{"formula": "CdBe2Zr2", "sg": "Cmmm", "xc": "r²SCAN", "principal component of the electric field gradient at the zirconium site [×10²¹ V/m²]": 2.53, "Zr-site field-gradient asymmetry parameter": 0.48, "magnitude of the Zr quadrupole coupling constant [MHz]": 10.8, "frequency of the uppermost Zr NQR line [MHz]": 3.10, "principal component of the electric field gradient at the beryllium site [×10²¹ V/m²]": -0.18, "Be-site field-gradient asymmetry parameter": 0.06}
{"formula": "Al2PbSi2O8", "sg": "P-3", "xc": "r²SCAN", "remark": "without LO-TO splitting", "highest phonon wavenumber at q = 0 (without LO–TO splitting) [cm⁻¹]": 1169}